Simulation summary

crystal, space group, case, method, result
Ge2 Hg3 K2 Se8, #41, -, DD-r2SCANH with spin-orbit coupling, calculated band gap 2.19 eV
Ba3 Na1 O6 Ru1, #167, at 600 K, DFT-r2SCAN, lattice thermal conductivity (a) 2.1 W/(m K); lattice thermal conductivity (b) 2.1 W/(m K); lattice thermal conductivity (c) 2.3 W/(m K)